Computed values

According to DFT-r2SCAN, Al₃CuY₂ in Cm has a volume of the conventional unit cell of 243.4 Å³, a number of atoms in the cell of 12 and a volume per atom of 20.28 Å³. According to DFT-PBEsol, PbCrS2 in P4/nmm has a volume of the conventional unit cell (8 atoms) of 169.7 Å³.